DFT results

* Ca2NiRh4As3 (P-4m2): DFT-r2SCAN distance to the convex hull 43 meV per atom, E_coh per atom 4.68 eV per atom, density of states at the Fermi energy 0.51 per eV per atom, unenhanced Sommerfeld coefficient γ 12.0 mJ/(mol K²), crystallographic density D_x 7.46 g/cm^3
* crystalline CoSn2: DFT-r2SCAN reaction volume change ΔV/V_0 (elements → compound) -17.8 %, energy of formation ΔE_f 7.44 kJ/mol, reaction energy for formation from competing phases 9.9 kJ/mol, elastic modulus (E) 160 GPa, bulk modulus of elasticity 116 GPa, shear modulus (μ) 63 GPa
* YPt5 (No. 65): DFT-r2SCAN distance to the convex hull 65 meV per atom, E_coh per atom 6.10 eV per atom, density of states at the Fermi energy 0.96 per eV per atom, unenhanced Sommerfeld coefficient γ 13.56 mJ/(mol K²), crystallographic density D_x 17.72 g/cm^3, DFT+SOC formation energy -0.640 eV per atom
* Ba2Ca4Bi3F2 (No. 139): r²SCAN+rVV10 distance to the convex hull 54 meV per atom, E_coh per atom 3.98 eV per atom, density of states at the Fermi energy 0.33 per eV per atom, unenhanced Sommerfeld coefficient γ 8.6 mJ/(mol K²), crystallographic density D_x 5.64 g/cm^3, DFT+SOC formation energy -1.898 eV per atom
* Ni2In co-doped with Ag (3 of 16 Ni sites) and Al (2 of 8 In sites): DFT-r2SCAN (remark: it fails the test of stability) reaction volume change ΔV/V_0 (elements → compound) -12.52 %, energy of formation ΔE_f -0.1186 eV/atom, reaction energy for formation from competing phases 0.1341 eV/atom
* A15 Nb3Rh: DFT-PBEsol mean coefficient of linear thermal expansion at T = 300 K 5.659 ×10⁻⁶ K⁻¹, Grüneisen parameter at 300 K 1.544, isobaric heat capacity at 300 K 97.64 J/(mol K), S at 298.15 K 133.72 J/(mol K)
* BaIrInSn (No. 160): DFT-r2SCAN distance to the convex hull 90 meV per atom, E_coh per atom 4.17 eV per atom, density of states at the Fermi energy 0.57 per eV per atom, unenhanced Sommerfeld coefficient γ 5.36 mJ/(mol K²), crystallographic density D_x 8.24 g/cm^3, DFT+SOC formation energy -0.462 eV per atom
* TaV4Mn5 (No. 123): DFT-r2SCAN distance to the convex hull 25 meV per atom, E_coh per atom 4.46 eV per atom, density of states at the Fermi energy 0.52 per eV per atom, unenhanced Sommerfeld coefficient γ 12.3 mJ/(mol K²), crystallographic density D_x 8.03 g/cm^3, DFT+SOC formation energy -0.182 eV per atom
* Ba3Pd2Au2Ge4 (No. 71): DFT-r2SCAN distance to the convex hull 24 meV per atom, E_coh per atom 4.05 eV per atom, density of states at the Fermi energy 0.69 per eV per atom, unenhanced Sommerfeld coefficient γ 17.8 mJ/(mol K²), crystallographic density D_x 7.96 g/cm^3, DFT+SOC formation energy -0.720 eV per atom
* La2Pd4AuAs3 (No. 115): DFT-r2SCAN distance to the convex hull 61 meV per atom, E_coh per atom 4.54 eV per atom, density of states at the Fermi energy 0.46 per eV per atom, unenhanced Sommerfeld coefficient γ 10.9 mJ/(mol K²), crystallographic density D_x 9.35 g/cm^3, DFT+SOC formation energy -0.913 eV per atom
* Al11O15N (No. 1): first-order quasi-harmonic phonons in HSE06 (with r²SCAN's k-mesh correction) Reuss bound on the bulk modulus at 300 K calculated with the HSE06 hybrid functional 212.6 GPa, mean α_L (HSE06, 300–1000 K) 6.7 ×10⁻⁶ K⁻¹, average linear thermal expansion coefficient at 300 K (HSE06) 4.8 ×10⁻⁶ K⁻¹, average Grüneisen parameter at 300 K (HSE06) 1.07, C_p(300 K) from HSE06 435 J/(mol K), (∂P/∂T)_V at 300 K (HSE06) 3.08 MPa/K
* D019 Mn3Sn: DFT-r2SCAN entropy of lattice vibrations at 50 K 11.6 J/(mol K), entropy of lattice vibrations at 100 K 45.2 J/(mol K), entropy of lattice vibrations at 200 K 100.8 J/(mol K), entropy of lattice vibrations at 298 K 138.0 J/(mol K), entropy of lattice vibrations at 600 K 206.0 J/(mol K), entropy of lattice vibrations at 1000 K 256.4 J/(mol K)
* stannite Cu2HgSiTe4: DFT-PBEsol minimum optical phonon frequency ω_min at the Γ point (imaginary modes negative) 34.91 cm-1, mean coefficient of linear thermal expansion at T = 300 K 7.893 ×10⁻⁶ K⁻¹, Grüneisen parameter at 300 K 0.924, isobaric heat capacity at 300 K 191.36 J/(mol K), S at 298.15 K 333.52 J/(mol K)
* UAsTe (No. 139): DFT-r2SCAN distance to the convex hull 0.0 meV per atom, E_coh per atom 4.55 eV per atom, density of states at the Fermi energy 0.67 per eV per atom, unenhanced Sommerfeld coefficient γ 4.77 mJ/(mol K²), crystallographic density D_x 9.36 g/cm^3, DFT+SOC formation energy -1.000 eV per atom; vs experiment: density = 9.836 g/cm³ (UGeTe type, X-ray diffraction)
* La6Sb4O12Se3 (No. 227): DFT-r2SCAN entropy of lattice vibrations at 50 K 92 J/(mol K), entropy of lattice vibrations at 100 K 248 J/(mol K), entropy of lattice vibrations at 200 K 512 J/(mol K), entropy of lattice vibrations at 298 K 712 J/(mol K), entropy of lattice vibrations at 600 K 1110 J/(mol K), entropy of lattice vibrations at 1000 K 1420 J/(mol K)
* Mg3Ga2Sn2 (No. 12): DFT-r2SCAN distance to the convex hull 90 meV per atom, E_coh per atom 2.56 eV per atom, density of states at the Fermi energy 0.29 per eV per atom, unenhanced Sommerfeld coefficient γ 4.76 mJ/(mol K²), crystallographic density D_x 4.60 g/cm^3, DFT+SOC formation energy -0.089 eV per atom
* Pd2Cu5Ag2 (No. 12): DFT-r2SCAN distance to the convex hull 64 meV per atom, E_coh per atom 3.74 eV per atom, density of states at the Fermi energy 0.28 per eV per atom, unenhanced Sommerfeld coefficient γ 5.94 mJ/(mol K²), crystallographic density D_x 10.17 g/cm^3
* BaMg3GeN4 (No. 8): DFT-r2SCAN entropy of lattice vibrations at 50 K 9.9 J/(mol K), entropy of lattice vibrations at 100 K 39.6 J/(mol K), entropy of lattice vibrations at 200 K 107.1 J/(mol K), entropy of lattice vibrations at 298 K 168.3 J/(mol K), entropy of lattice vibrations at 600 K 303.3 J/(mol K), entropy of lattice vibrations at 1000 K 413.1 J/(mol K)
* Ca2Pd3Ga2 (C2/m): DFT-r2SCAN distance to the convex hull 69 meV per atom, E_coh per atom 3.90 eV per atom, density of states at the Fermi energy 0.41 per eV per atom, unenhanced Sommerfeld coefficient γ 6.72 mJ/(mol K²), crystallographic density D_x 6.55 g/cm^3
* HfRhGa (No. 62): PBEsol+DMFT linear specific heat coefficient γ 3.132 mJ/(mol K²)
* Gd2Re3Si5 (No. 128): DFT-r2SCAN distance to the convex hull 0.0 meV per atom, E_coh per atom 6.00 eV per atom, density of states at the Fermi energy 0.38 per eV per atom, unenhanced Sommerfeld coefficient γ 8.9 mJ/(mol K²), crystallographic density D_x 10.07 g/cm^3, DFT+SOC formation energy -0.588 eV per atom
* Pd6Au5Al (No. 71): DFT-r2SCAN distance to the convex hull 0.0 meV per atom, E_coh per atom 4.07 eV per atom, density of states at the Fermi energy 0.27 per eV per atom, unenhanced Sommerfeld coefficient γ 7.7 mJ/(mol K²), crystallographic density D_x 14.35 g/cm^3, DFT+SOC formation energy -0.293 eV per atom
* WVS4 (No. 51), 2D slab, 2 layers: PBEsol+DMFT linear specific heat coefficient γ 7.716 mJ/(mol K²)
* Cr2FeAl (No. 71): DFT-r2SCAN distance to the convex hull 156 meV per atom, E_coh per atom 3.81 eV per atom, density of states at the Fermi energy 0.45 per eV per atom, unenhanced Sommerfeld coefficient γ 4.28 mJ/(mol K²), crystallographic density D_x 6.23 g/cm^3
* Nb2VCo3 (No. 194): DFT-r2SCAN distance to the convex hull 15 meV per atom, E_coh per atom 5.41 eV per atom, density of states at the Fermi energy 0.94 per eV per atom, unenhanced Sommerfeld coefficient γ 13.26 mJ/(mol K²), crystallographic density D_x 8.64 g/cm^3
* magnesium silicide (Mg2Si) (No. 129): DFT-PBEsol S at 298.15 K 86.46 J/(mol K); vs experiment: Mg2Si (Fm-3m): standard entropy = 18 cal/(mol K) (298 K)
* NiAuIn4(101) (No. 123), 3.7 Å film: PBEsol+DMFT linear specific heat coefficient γ 9.252 mJ/(mol K²)
* Ti3SnH (No. 221): DFT-r2SCAN distance to the convex hull 0.0 meV per atom, E_coh per atom 4.37 eV per atom, density of states at the Fermi energy 0.92 per eV per atom, unenhanced Sommerfeld coefficient γ 10.85 mJ/(mol K²), crystallographic density D_x 6.04 g/cm^3, DFT+SOC formation energy -0.441 eV per atom
* NaPb2MnCl8 (P2/m): r²SCAN+U+rVV10 distance to the convex hull 68 meV per atom, density of states at the Fermi energy 0.20 per eV per atom, unenhanced Sommerfeld coefficient γ 5.6 mJ/(mol K²), crystallographic density D_x 3.96 g/cm^3, DFT+SOC formation energy -1.343 eV per atom
* MgTaRh2 (P4/mmm), (110) surface, 4.3 Å film: PBEsol+DMFT linear specific heat coefficient γ 7.292 mJ/(mol K²)
* MgB9N (No. 166): DFT-r2SCAN Cv (T = 50 K) 6 J/(mol K), Cv (T = 100 K) 23 J/(mol K), Cv (T = 200 K) 74 J/(mol K), Cv (T = 298 K) 125 J/(mol K), Cv (T = 600 K) 214 J/(mol K), Cv (T = 1000 K) 250 J/(mol K)
* TiCuIn (No. 63): DFT-r2SCAN distance to the convex hull 43 meV per atom, E_coh per atom 3.83 eV per atom, density of states at the Fermi energy 0.47 per eV per atom, unenhanced Sommerfeld coefficient γ 3.36 mJ/(mol K²), crystallographic density D_x 7.65 g/cm^3